Simulation summary

Q: What does MACE-MPA-0+D3(BJ) (machine-learned potential) give for InAuTe$_{2}$ (#121)?
A: The cell volume is 529.0 Å³ and the number of formula units Z is 4.

Task: estimate the LDA result for rock-salt BaTe (Fm-3m).
Answer: cell volume (Z = 4) 324.8 Å³

Q: What does GGA-PBEsol give for Sc$_{2}$GeTe$_{4}$ (#12)?
A: The cell volume is 400.4 Å³, the number of formula units Z is 2 and the volume per atom is 28.60 Å³.

Q: What does LDA give for K$_{2}$RbTeH (#123)?
A: The cell volume (Z = 1) is 144.2 Å³.

Q: What does r²SCAN give for HfGeO$_{4}$ (hafnium germanate) (#88)?
A: The cell volume (24 atoms) is 246.1 Å³.

Q: What does r²SCAN give for BeScGe (#194)?
A: The cell volume is 93.48 Å³, the number of atoms in the cell is 6 and the volume per atom is 15.58 Å³.

Q: What does r²SCAN give for RbNaPtC6N6 (P312)?
A: The cell volume (Z = 1) is 295.9 Å³.

Q: What does r2SCAN+rVV10 give for SnHgCuAgTe$_{4}$ (#82)?
A: The cell volume is 503.0 Å³ and the number of atoms in the cell is 16.

Q: What does GGA-PBE give for RbLaRu2O6 (P4/mmm)?
A: The cell volume is 126.0 Å³ and the number of atoms in the cell is 10.

Q: What does PET-OMat-S (machine-learned potential) give for Hg$_{3}$STe$_{2}$ (#44)?
A: The cell volume is 400.2 Å³ and the number of atoms in the cell is 12.

Task: estimate the LDA result for GaZn$_{2}$YMg (#119).
Answer: cell volume (Z = 2) 180.7 Å³

Q: What does GGA-PBEsol give for Sn$_{4}$CdZn$_{3}$As$_{6}$Sb$_{2}$ (#1)?
A: The cell volume is 435.8 Å³ and the number of atoms in the cell is 16.

Task: estimate the WC result for Ti$_{2}$N (dititanium nitride) (#164).
Answer: cell volume 36.41 Å³ and number of formula units Z 1

Task: estimate the OFR2 result for CuSi$_{2}$ (#225).
Answer: cell volume (Z = 4) 176.0 Å³

Task: estimate the GGA-PBEsol result for SnKAs (#186).
Answer: cell volume 185.7 Å³, number of atoms in the cell 6 and volume per atom 30.96 Å³

Task: estimate the EAM (force field) result for Al$_{2}$Ni$_{2}$CoTi (#38) (remark: doubtful: it relaxed to a cell whose proportions differ from the given one's by over 8%).
Answer: cell volume (12 atoms) 167.4 Å³

Task: estimate the vdW-DF2 result for CdLa3O (Pm-3m).
Answer: cell volume (Z = 1) 142.0 Å³

Q: What does r²SCAN give for Sn$_{3}$Hf$_{5}$Ge (#193)?
A: The cell volume is 372.6 Å³ and the number of formula units Z is 2.

Task: estimate the vdW-DF3-opt2 result for ZnSn$_{3}$O$_{4}$ (#38).
Answer: cell volume (16 atoms) 283.7 Å³

Task: estimate the MACE-MPA-0 (machine-learned potential) result for InNaS$_{2}$ (#166).
Answer: cell volume (hexagonal axes, 12 atoms) 258.1 Å³

Task: estimate the r²SCAN result for ThZn2 (P6/mmm).
Answer: cell volume (Z = 1) 64.29 Å³

Q: What does r2SCAN+rVV10 give for V$_{3}$Ra$_{2}$Cs$_{2}$F$_{12}$ (#148)?
A: The cell volume (hexagonal axes) is 939.9 Å³ and the number of formula units Z is 3.

Task: estimate the r²SCAN result for anticotunnite dilithium sulfide.
Answer: cell volume (Z = 4) 174.5 Å³

Task: estimate the HSEsol+SOC result for TiWZn4 (P4/mmm).
Answer: cell volume (Z = 1) 86.24 Å³

Task: estimate the GGA-PBEsol result for Li6Ni2Ag (C2/m).
Answer: cell volume (18 atoms) 241.9 Å³ and volume per atom 13.44 Å³

Q: What does r²SCAN give for Lu2ScBiO6 (R3)?
A: The cell volume (hexagonal axes) is 413.1 Å³, the number of formula units Z is 3 and the volume per atom is 13.77 Å³.

Task: estimate the r2SCAN+rVV10 result for In2Zr3Te6 (C2/m).
Answer: cell volume 676.1 Å³ and number of atoms in the cell 22

Q: What does HSE give for ZnPbBiSb (Cc)?
A: The cell volume (Z = 4) is 553.1 Å³ and the volume per atom is 34.57 Å³.

Task: estimate the GGA-PBEsol result for Cd$_{3}$ZnTe$_{3}$Se (#160).
Answer: cell volume (hexagonal axes) 736.3 Å³ and number of atoms in the cell 24

Q: What does BLYP give for PtRuGeSi (#4)?
A: The cell volume is 124.2 Å³, the number of atoms in the cell is 8 and the volume per atom is 15.53 Å³.

Q: What does r²SCAN give for TaBiBa$_{2}$O$_{6}$ (#148)?
A: The cell volume (hexagonal axes) is 473.3 Å³ and the number of atoms in the cell is 30.

Q: What does r2SCAN+D4 give for Ga$_{3}$In$_{3}$SeTe$_{5}$ (#8)?
A: The cell volume is 777.1 Å³ and the number of formula units Z is 2.